{"formula": "orthorhombic AgGdSSe2Sr", "sg": "Cmcm", "xc": "r2SCAN+rVV10", "cell volume (24 atoms) [Å³]": 587.5, "volume per atom [Å³]": 24.48}
{"formula": "CsTlAg2Br3Cl", "sg": "P1", "xc": "r2SCAN meta-GGA", "cell volume [Å³]": 279.5, "number of atoms in the cell": 8}
{"formula": "tetragonal HfSe8TiZr2", "sg": "P-4m2", "xc": "GGA-PBE", "cell volume [Å³]": 282.4, "number of atoms in the cell": 12}
{"formula": "L11 CoPt", "xc": "BEEF-vdW", "cell volume (hexagonal axes) [Å³]": 82.91, "number of atoms in the cell": 6, "volume per atom [Å³]": 13.82}